Simulation summary

## strontium yttrium protactinium phosphide Sr2YPaP4 in P2/m, No. 10
r²SCAN+rVV10 shifted to the HSE06 gap results
computed onset above band gap: 0.19 eV
onset of direct absorption at 10 per μm: 1.59 eV
direct absorption at 589 nm: 34 per μm
efficiency of an ideal solar cell 0.5 μm thick by direct absorption: 22.0 %

## rhodium iridium sulfide RhIrS3 in Pca21, No. 29
r²SCAN+rVV10 results
volume: 15.6 Å³ per atom